{"formula": "GaPd₂Mg", "sg": "#63", "xc": "AM05", "conventional cell volume [Å³]": 236.2, "number of formula units Z": 4, "volume per atom [Å³]": 14.76}
{"formula": "HfZnN₂", "sg": "#156", "xc": "r²SCANh", "conventional cell volume [Å³]": 48.08, "number of atoms in the cell": 4, "volume per atom [Å³]": 12.02}
{"formula": "ScSiTe₃", "sg": "#148", "xc": "r²SCAN+rVV10", "conventional cell volume (hexagonal axes, Z = 6) [Å³]": 916.2}
{"formula": "AlFeLa₂O₆", "sg": "#87", "xc": "DFT-r2SCAN", "remark": "not the ground state", "conventional cell volume (Z = 2) [Å³]": 230.4, "volume per atom [Å³]": 11.52}
{"formula": "NiFeV₆", "sg": "#200", "xc": "DFT-PBEsol", "conventional cell volume (8 atoms) [Å³]": 97.14}
{"formula": "Cd₂AuRuH₂", "sg": "#123", "xc": "DFT-r2SCAN", "conventional cell volume [Å³]": 76.98, "number of formula units Z": 1}
{"formula": "zirconium germanate (ZrGeO₄)", "sg": "#115", "xc": "rigid-ion Morse (force field)", "conventional cell volume (Z = 1) [Å³]": 65.38}
{"formula": "YCe₂N₃", "sg": "#71", "xc": "DFT-r2SCAN", "conventional cell volume [Å³]": 189.7, "number of atoms in the cell": 12, "volume per atom [Å³]": 15.81}